{"compound": "orthorhombic BiAl3O6", "space_group": "Cmc21, #36", "method": "PET-MAD, harmonic, on a structure that the potential relaxed and DFT didn't", "upper edge divided by lower edge of the lowest-frequency gap in the phonon spectrum computed with a machine-learning force field (1 without a gap)": 1.04, "EZP (ML potential) [meV per atom]": 80.6, "vibrational entropy at 298 K from a machine-learning potential [J/(mol K)]": 156}
{"compound": "LaMnHfO5", "space_group": "Pbam", "method": "PET-OMat, harmonic, on a structure that the potential relaxed and DFT didn't", "upper edge divided by lower edge of the lowest-frequency gap in the phonon spectrum computed with a machine-learning force field (1 without a gap)": 1.01, "EZP (ML potential) [meV per atom]": 59.3, "vibrational entropy at 298 K from a machine-learning potential [J/(mol K)]": 173.6}
{"compound": "monoclinic Rh2RuTe6", "space_group": "C2/m, #12", "method": "PET-MAD, harmonic, on a structure that the potential relaxed and DFT didn't", "upper edge divided by lower edge of the lowest-frequency gap in the phonon spectrum computed with a machine-learning force field (1 without a gap)": 1, "EZP (ML potential) [meV per atom]": 26.1, "vibrational entropy at 298 K from a machine-learning potential [J/(mol K)]": 331.2}
{"compound": "hexagonal Ge2MoN4", "space_group": "P63/mmc, #194", "method": "PET-MAD, harmonic, on a structure that the potential relaxed and DFT didn't", "upper edge divided by lower edge of the lowest-frequency gap in the phonon spectrum computed with a machine-learning force field (1 without a gap)": 1.22, "EZP (ML potential) [meV per atom]": 85.5, "vibrational entropy at 298 K from a machine-learning potential [J/(mol K)]": 100.1}
{"compound": "orthorhombic ZnNbF6", "space_group": "Pnma, #62", "method": "PET-OMat, harmonic, on a structure that the potential relaxed and DFT didn't", "upper edge divided by lower edge of the lowest-frequency gap in the phonon spectrum computed with a machine-learning force field (1 without a gap)": 1.04, "EZP (ML potential) [meV per atom]": 49.8, "vibrational entropy at 298 K from a machine-learning potential [J/(mol K)]": 188.0}
{"compound": "SrCu2F6", "space_group": "Pnma", "method": "PET-OMat, harmonic, on a structure that the potential relaxed and DFT didn't", "upper edge divided by lower edge of the lowest-frequency gap in the phonon spectrum computed with a machine-learning force field (1 without a gap)": 1.07, "EZP (ML potential) [meV per atom]": 42.6, "vibrational entropy at 298 K from a machine-learning potential [J/(mol K)]": 251.1}
{"compound": "hexagonal Zr5Pt3", "space_group": "P63/mcm, #193", "method": "a learned potential, harmonic, on a structure that the potential relaxed and DFT didn't", "upper edge divided by lower edge of the lowest-frequency gap in the phonon spectrum computed with a machine-learning force field (1 without a gap)": 1, "EZP (ML potential) [meV per atom]": 24.0, "vibrational entropy at 298 K from a machine-learning potential [J/(mol K)]": 315.2}
{"compound": "monoclinic Y2TaPdS6", "space_group": "P21/c, #14", "method": "PET-MAD, harmonic, on a structure that the potential relaxed and DFT didn't", "upper edge divided by lower edge of the lowest-frequency gap in the phonon spectrum computed with a machine-learning force field (1 without a gap)": 1.12, "EZP (ML potential) [meV per atom]": 35.2, "vibrational entropy at 298 K from a machine-learning potential [J/(mol K)]": 323}
{"compound": "monoclinic LiC5", "space_group": "C2/m, #12", "method": "a learned potential, harmonic, on a structure that the potential relaxed and DFT didn't", "upper edge divided by lower edge of the lowest-frequency gap in the phonon spectrum computed with a machine-learning force field (1 without a gap)": 1, "EZP (ML potential) [meV per atom]": 144.0, "vibrational entropy at 298 K from a machine-learning potential [J/(mol K)]": 48.0}
{"compound": "trigonal ScTi3Sb4", "space_group": "P-3m1, #164", "method": "PET-MAD, harmonic, on a structure that the potential relaxed and DFT didn't", "upper edge divided by lower edge of the lowest-frequency gap in the phonon spectrum computed with a machine-learning force field (1 without a gap)": 1.19, "EZP (ML potential) [meV per atom]": 28.9, "vibrational entropy at 298 K from a machine-learning potential [J/(mol K)]": 282.4}
{"compound": "monoclinic NiAu2ZrO4", "space_group": "Pm, #6", "method": "PET-OMat, harmonic, on a structure that the potential relaxed and DFT didn't", "upper edge divided by lower edge of the lowest-frequency gap in the phonon spectrum computed with a machine-learning force field (1 without a gap)": 1, "EZP (ML potential) [meV per atom]": 52.9, "vibrational entropy at 298 K from a machine-learning potential [J/(mol K)]": 210.4}
{"compound": "Sr3SnTe4", "space_group": "Cmmm", "method": "a learned potential, harmonic, on a structure that the potential relaxed and DFT didn't", "upper edge divided by lower edge of the lowest-frequency gap in the phonon spectrum computed with a machine-learning force field (1 without a gap)": 1, "EZP (ML potential) [meV per atom]": 17.3, "vibrational entropy at 298 K from a machine-learning potential [J/(mol K)]": 376.0}
{"compound": "cubic Sr4Ga10Ge13", "space_group": "I-43m, #217", "system": "element: Sr", "method": "a learned potential, harmonic, on a structure that the potential relaxed and DFT didn't", "upper edge divided by lower edge of the lowest-frequency gap in the phonon spectrum computed with a machine-learning force field (1 without a gap)": 1, "EZP (ML potential) [meV per atom]": 26.8, "vibrational entropy at 298 K from a machine-learning potential [J/(mol K)]": 1037, "strontium phonon band centre from a machine-learned interatomic potential [cm⁻¹]": 64, "MLIP-predicted per-axis RMS thermal displacement of Sr atoms at 298 K [Å]": 0.163}
{"compound": "orthorhombic BaSn", "space_group": "Cmcm, #63", "method": "a learned potential, harmonic, on a structure that the potential relaxed and DFT didn't", "upper edge divided by lower edge of the lowest-frequency gap in the phonon spectrum computed with a machine-learning force field (1 without a gap)": 1.21, "EZP (ML potential) [meV per atom]": 16.0, "vibrational entropy at 298 K from a machine-learning potential [J/(mol K)]": 97.2}
{"compound": "rhombohedral LiPd2", "space_group": "R-3m, #166", "method": "a learned potential, harmonic, on a structure that the potential relaxed and DFT didn't", "upper edge divided by lower edge of the lowest-frequency gap in the phonon spectrum computed with a machine-learning force field (1 without a gap)": 1, "EZP (ML potential) [meV per atom]": 39.0, "vibrational entropy at 298 K from a machine-learning potential [J/(mol K)]": 89.7}
{"compound": "hexagonal BaCuSi", "space_group": "P63/mmc, #194", "method": "a learned potential, harmonic, on a structure that the potential relaxed and DFT didn't", "upper edge divided by lower edge of the lowest-frequency gap in the phonon spectrum computed with a machine-learning force field (1 without a gap)": 1.15, "EZP (ML potential) [meV per atom]": 25.9, "vibrational entropy at 298 K from a machine-learning potential [J/(mol K)]": 115.8}
{"compound": "Mo4Mn2Si5", "space_group": "Ibam", "method": "a learned potential, harmonic, on a structure that the potential relaxed and DFT didn't", "upper edge divided by lower edge of the lowest-frequency gap in the phonon spectrum computed with a machine-learning force field (1 without a gap)": 1, "EZP (ML potential) [meV per atom]": 47.9, "vibrational entropy at 298 K from a machine-learning potential [J/(mol K)]": 263}
{"compound": "trigonal Al8Hf3N12", "space_group": "P31m, #157", "method": "a learned potential, harmonic, on a structure that the potential relaxed and DFT didn't", "upper edge divided by lower edge of the lowest-frequency gap in the phonon spectrum computed with a machine-learning force field (1 without a gap)": 1, "EZP (ML potential) [meV per atom]": 87.4, "vibrational entropy at 298 K from a machine-learning potential [J/(mol K)]": 313}
{"compound": "monoclinic La3ScGe3", "space_group": "P21/c, #14", "method": "PET-MAD, harmonic, on a structure that the potential relaxed and DFT didn't", "upper edge divided by lower edge of the lowest-frequency gap in the phonon spectrum computed with a machine-learning force field (1 without a gap)": 1.06, "EZP (ML potential) [meV per atom]": 21.9, "vibrational entropy at 298 K from a machine-learning potential [J/(mol K)]": 291.9}
{"compound": "orthorhombic ScMo2C2H", "space_group": "Imm2, #44", "method": "a learned potential, harmonic, on a structure that the potential relaxed and DFT didn't", "upper edge divided by lower edge of the lowest-frequency gap in the phonon spectrum computed with a machine-learning force field (1 without a gap)": 1.52, "EZP (ML potential) [meV per atom]": 87.7, "vibrational entropy at 298 K from a machine-learning potential [J/(mol K)]": 91.8}
{"compound": "hexagonal Ti6Ge", "space_group": "P-6m2, #187", "method": "PET-OMat, harmonic, on a structure that the potential relaxed and DFT didn't", "upper edge divided by lower edge of the lowest-frequency gap in the phonon spectrum computed with a machine-learning force field (1 without a gap)": 1, "EZP (ML potential) [meV per atom]": 34.5, "vibrational entropy at 298 K from a machine-learning potential [J/(mol K)]": 210.0}
{"compound": "Rh2InP", "space_group": "Pmmn", "method": "a learned potential, harmonic, on a structure that the potential relaxed and DFT didn't", "upper edge divided by lower edge of the lowest-frequency gap in the phonon spectrum computed with a machine-learning force field (1 without a gap)": 1.17, "EZP (ML potential) [meV per atom]": 36.1, "vibrational entropy at 298 K from a machine-learning potential [J/(mol K)]": 127.2}
{"compound": "monoclinic Sr4HgSi", "space_group": "P21/m, #11", "method": "a learned potential, harmonic, on a structure that the potential relaxed and DFT didn't", "upper edge divided by lower edge of the lowest-frequency gap in the phonon spectrum computed with a machine-learning force field (1 without a gap)": 1.12, "EZP (ML potential) [meV per atom]": 18.3, "vibrational entropy at 298 K from a machine-learning potential [J/(mol K)]": 282.6}
{"compound": "MoGa2Si", "space_group": "C2/c", "method": "PET-MAD, harmonic, on a structure that the potential relaxed and DFT didn't", "upper edge divided by lower edge of the lowest-frequency gap in the phonon spectrum computed with a machine-learning force field (1 without a gap)": 1, "EZP (ML potential) [meV per atom]": 37.6, "vibrational entropy at 298 K from a machine-learning potential [J/(mol K)]": 123.6}